First-principles data

At the Boltzmann equation in the hybrid HSE06 level, ZnAl2Te4 in I-4 shows a κC/(κP + κC) at 300 K (phonon BTE, HSE06) of 0.62 %, a ratio of κL along the most conductive direction to that along the least conductive at 300 K (Boltzmann transport, HSE06) of 1.14, a κL along the lowest-κ direction at 300 K (HSE06, BTE) of 5.57 W m-1 K-1, an average frequency-normalised phonon broadening at 300 K at the HSE06 level of 0.8 % and an average lattice thermal conductivity at 300 K (HSE06) of 5.82 W m-1 K-1. According to Boltzmann equation in the hybrid HSE06, CuZn2GaTe4 in I-42m has a κC/(κP + κC) at 300 K (phonon BTE, HSE06) of 1.00 %, a ratio of κL along the most conductive direction to that along the least conductive at 300 K (Boltzmann transport, HSE06) of 1.05, a κL along the lowest-κ direction at 300 K (HSE06, BTE) of 10.40 W m-1 K-1, a mean relative phonon linewidth at 300 K (BTE, HSE06) of 1.10 %, a HSE06-BTE ⟨κl⟩ at 300 K of 10.57 W m-1 K-1 and a κl,avg (HSE06, T = 300 K, grain size 20 nm) of 2.19 W m-1 K-1.